{"compound": "CsFe2(PO4)2", "space_group": "Pmc21", "method": "r²SCAN", "crystal density [g/cm³]": 2.96, "signed distance to the hull of all other phases (positive above) [meV/atom]": 31, "crystal binding energy relative to isolated atoms [eV atom⁻¹]": 5.19, "total density of states (TDOS) at EF [per eV per atom]": 0.67}
{"compound": "Cs2HfF6", "space_group": "P-3m1, trigonal", "method": "derived from perturbation theory for the dielectric response (r2SCAN)", "maximum refractive index n over all polarization directions": 1.52, "maximum principal value of the hafnium Born effective charge tensor [e]": 4.55}